Within r²SCAN+rVV10, hexagonal Ta2AlC (0001) deposited on rhombohedral Ba2NF (0001) is found to have a shortest interfacial contact distance of 2.01 Å and an interfacial dipole of 2.42 eV. rhombohedral BaTiO3 (11-20) deposited on α-Li3N (10-10) was studied in r²SCAN+rVV10, where its shortest interfacial contact distance equals 1.89 Å. pyrochlore Bi2Ru2O7 (111) deposited on hexagonal Si3N4 (0001) was studied in r²SCAN+rVV10, where its shortest interfacial contact distance equals 1.65 Å and its interfacial dipole equals -0.68 eV. Within r²SCAN+rVV10, cubic NbO (110) deposited on orthorhombic InOF (101) is found to have a shortest interfacial contact distance of 1.98 Å and an interfacial dipole of -1.98 eV. Within r²SCAN+rVV10, cubic TmAu (100) deposited on monoclinic HfZrO4 (001) [ferroelectric hafnia (100)] is found to have a shortest interfacial contact distance of 2.20 Å and an interfacial dipole of -0.49 eV. orthorhombic RuB2 (001) deposited on rhombohedral LiNbO3 (11-20) was studied in r²SCAN+rVV10, where its shortest interfacial contact distance equals 1.99 Å. orthorhombic ZrSi (001) deposited on β-FeSi2 (010) was studied in r²SCAN+rVV10, where its shortest interfacial contact distance equals 2.25 Å and its interfacial dipole equals -1.19 eV. Within r²SCAN+rVV10, tetragonal CoPt (001) deposited on cubic InAs (100) is found to have a shortest interfacial contact distance of 2.45 Å and an interfacial dipole of -0.34 eV. cubic RuAl (100) deposited on cubic CsPbCl3 (100), coincidence cell 3 was studied in r²SCAN+rVV10, where its shortest interfacial contact distance equals 2.39 Å and its interfacial dipole equals 0.0814 eV. oP10-CrB4 (101) deposited on scheelite-type SrZnF4 (001) was studied in r²SCAN+rVV10, where its shortest interfacial contact distance equals 1.47 Å and its interfacial dipole equals 0.73 eV. Within r²SCAN+rVV10, monoclinic TaAs2 (10-1) deposited on half-Heusler YNiSb (110) is found to have a shortest interfacial contact distance of 2.25 Å and an interfacial dipole of 1.35 eV. Within r²SCAN+rVV10, tetragonal BaNb7O9 (001) deposited on tetragonal AgGaS2 (101) is found to have a shortest interfacial contact distance of 2.65 Å and an interfacial dipole of -2.57 eV. Within r²SCAN+rVV10, Fd-3m Si(111) on R-3m RbHoO2(0001), fit 2 is found to have a shortest interfacial contact distance of 3.86 Å. cubic CdS (100) deposited on cubic Si (100) was studied in r²SCAN+rVV10, where its shortest interfacial contact distance equals 2.15 Å and its interfacial dipole equals 1.30 eV. Within r²SCAN+rVV10, P-62m TaN(10-10) on R-3c Fe2O3(0001) is found to have a shortest interfacial contact distance of 1.96 Å and an interfacial dipole of 1.22 eV. Within r²SCAN+rVV10, trigonal TiTe2 (0001) deposited on tetragonal SrCu2O2 (100) is found to have a shortest interfacial contact distance of 2.48 Å and an interfacial dipole of 1.10 eV. Within r²SCAN+rVV10, I41md NbP(001) on Fm-3m Pt(111) is found to have a shortest interfacial contact distance of 2.58 Å. Within r²SCAN+rVV10, P-6m2 MoP(10-10) on P21/m ZrSe3(001) is found to have a shortest interfacial contact distance of 3.30 Å and an interfacial dipole of 0.26 eV. Within r²SCAN+rVV10, L12 VRh3 (100) deposited on rock-salt MgO (100) is found to have a shortest interfacial contact distance of 2.10 Å and an interfacial dipole of 2.94 eV. tetragonal TiH2 (101) deposited on trigonal SnSe2 (0001) was studied in r²SCAN+rVV10, where its shortest interfacial contact distance equals 2.31 Å and its interfacial dipole equals -1.29 eV. Within r²SCAN+rVV10, orthorhombic MoP2 (111) deposited on rhombohedral YOF (0001) is found to have a shortest interfacial contact distance of 2.21 Å and an interfacial dipole of 0.85 eV. Within r²SCAN+rVV10, hexagonal Mg (10-10) deposited on monoclinic As2Te3 (100) is found to have a shortest interfacial contact distance of 2.58 Å and an interfacial dipole of -0.69 eV. Fm-3m TiC(100) on F-43m AgI(110), fit 2 was studied in r²SCAN+rVV10, where its shortest interfacial contact distance equals 2.19 Å and its interfacial dipole equals -0.906 eV. Within r²SCAN+rVV10, R-3m PtCoO2(0001) on R-3m GeSb2Te4(0001) is found to have a shortest interfacial contact distance of 2.50 Å and an interfacial dipole of 0.953 eV. Within r²SCAN+rVV10, rhombohedral NiS (10-11) deposited on tetragonal NiF2 (100) is found to have a shortest interfacial contact distance of 2.09 Å and an interfacial dipole of -0.36 eV. Within r²SCAN+rVV10, hexagonal Hf5Al3N (10-10) deposited on α-ZnAl2S4 (110) is found to have a shortest interfacial contact distance of 2.26 Å and an interfacial dipole of -0.33 eV. cubic HfB12 (100) deposited on X1-La2SiO5 (100) was studied in r²SCAN+rVV10, where its shortest interfacial contact distance equals 1.44 Å and its interfacial dipole equals 2.44 eV. cubic CoGa (110) deposited on tetragonal RuIn3 (101) was studied in r²SCAN+rVV10, where its shortest interfacial contact distance equals 2.43 Å and its interfacial dipole equals 0.93 eV. Within r²SCAN+rVV10, cubic RuAl (100) deposited on kesterite Cu2ZnGeTe4 (001) is found to have a shortest interfacial contact distance of 2.41 Å and an interfacial dipole of -0.631 eV. WC-type MoP (10-10) deposited on tetragonal BaAu2O4 (101) was studied in r²SCAN+rVV10, where its shortest interfacial contact distance equals 1.53 Å and its interfacial dipole equals 1.60 eV. cubic Ir (110) deposited on tetragonal Ga2AsP (100) [zincblende (110)] was studied in r²SCAN+rVV10, where its shortest interfacial contact distance equals 2.19 Å and its interfacial dipole equals 0.35 eV. Within r²SCAN+rVV10, fcc Au (110) deposited on orthorhombic PbBr2 (001) is found to have a shortest interfacial contact distance of 2.73 Å and an interfacial dipole of 0.340 eV.